{"formula": "interface between crystalline HfW and a-HfO2", "xc": "r2SCAN meta-GGA", "remark": "a learned potential made the glass; this method failed its lab check", "gate electrode EWF [eV]": 3.624}
{"formula": "interface between Cu3W and a-SiO2", "xc": "r2SCAN meta-GGA", "remark": "a learned potential made the glass", "gate electrode EWF [eV]": 3.90, "vacuum work function of the electrode cleaved from the insulator [eV]": 4.22, "unrelaxed work of separation [J/m2]": 0.442}
{"formula": "NiTa on amorphous HfO2", "xc": "r2SCAN meta-GGA", "remark": "a learned potential made the glass; this method failed a lab check: effective work function on HfO₂", "gate electrode EWF [eV]": 3.87}
{"formula": "interface between largely disordered Tl3Ir and a-ZrO2, with 2 O/nm² at the interface", "xc": "r2SCAN meta-GGA", "remark": "a learned potential made the glass; this method failed its lab check", "gate electrode EWF [eV]": 4.628}
{"formula": "interface between crystalline Ta3NbN4 and a-HfO2, with 4.5 O/nm² at the interface", "xc": "r2SCAN meta-GGA", "remark": "a learned potential made the glass; this method failed its lab check", "gate electrode EWF [eV]": 5.071}
{"formula": "interface between crystalline TiWC2 and a-HfO2, with 2 O/nm² at the interface", "xc": "r2SCAN meta-GGA", "remark": "a learned potential made the glass; this method failed its lab check", "gate electrode EWF [eV]": 5.009}
{"formula": "interface between Ru3Zn and a-ZrO2", "xc": "r2SCAN meta-GGA", "remark": "a learned potential made the glass; this method failed a lab check: effective work function on HfO₂", "gate electrode EWF [eV]": 4.168}
{"formula": "interface between Mn3Co and a-SiO2", "xc": "r2SCAN meta-GGA", "remark": "a learned potential made the glass", "gate electrode EWF [eV]": 4.30, "vacuum work function of the electrode cleaved from the insulator [eV]": 4.52, "unrelaxed work of separation [J/m2]": 0.924}
{"formula": "interface between crystalline Hf3NbC4 and a-HfO2", "xc": "r2SCAN meta-GGA", "remark": "a learned potential made the glass; this method failed its lab check", "gate electrode EWF [eV]": 4.120}
{"formula": "interface between Al3Ir and a-Al2O3", "xc": "r2SCAN meta-GGA", "remark": "a learned potential made the glass; this method failed a lab check: effective work function on HfO₂", "gate electrode EWF [eV]": 3.714}
{"formula": "interface between crystalline NbZr and a-HfO2, with 7 O/nm² at the interface", "xc": "r2SCAN meta-GGA", "remark": "a learned potential made the glass; this method failed its lab check", "gate electrode EWF [eV]": 3.559}
{"formula": "interface between BaRu and a-Al2O3", "xc": "r2SCAN meta-GGA", "remark": "a learned potential made the glass; this method failed a lab check: effective work function on HfO₂", "gate electrode EWF [eV]": 3.31}
{"formula": "interface between crystalline Ti3Hf and a-ZrO2, with 4.5 O/nm² at the interface", "xc": "r2SCAN meta-GGA", "remark": "a learned potential made the glass; this method failed its lab check", "gate electrode EWF [eV]": 3.559}